Simulation summary

Task: estimate the HSE06@PBE result for beta-Li3N (space group P63/mmc).
Answer: theoretical smallest valence-to-conduction band gap at the same k-point 3.367 eV

Task: estimate the r2SCAN result for AlBeRe3Si4 (space group No. 44).
Answer: net magnetic moment μ 0.00 μ_B/atom

Q: What does r2SCAN give for MoGeSi (space group No. 129)?
A: The formation energy from the elements is -0.27 eV atom⁻¹.

Q: What does r2SCAN give for CrMoN2 (space group P-3m1) (on the lattice of NbMoN2)?
A: The theoretical band gap is 0.00 eV.

Task: estimate the PBEsol result for the chalcopyrite silver aluminum selenide(110) surface (t_film = 10.7 Å).
Answer: surface IP 5.81 eV

Q: What does r²SCANh give for LiCa3NbN4 (space group P-1)?
A: The theoretical E_g (direct) is 3.27 eV and the mass density is 3.36 g/cm³.

Task: estimate the r2SCAN result for CaLi (space group No. 221).
Answer: mass density 1.21 g/cm³, formation energy with respect to competing phases 20 meV/atom, E_coh 1.83 eV atom⁻¹ and total density of states (TDOS) at E_F 0.82 per eV per atom

Q: What does r²SCAN+rVV10 give for Tl2PbSiS4 (space group Cm)?
A: The mass density is 6.36 g/cm³, the formation energy with respect to competing phases is 57 meV/atom and the E_coh is 3.77 eV atom⁻¹.
In the lab, Tl2PbSiS4 (P21/c) shows a density of 6.203 g/cm³ (from X-ray cell).